FeMoAl [P-3m1] by DFT-PBEsol (remark: not the ground state) -> density of states within about 0.4 eV of the Fermi level 0.739 states/eV per atom, spin polarisation near the Fermi level 22.52 %, shear modulus (Hill average) 67.15 GPa, Young's modulus (Hill average) 180.8 GPa, elastic constant C11 339.4 GPa, elastic constant C12 153.1 GPa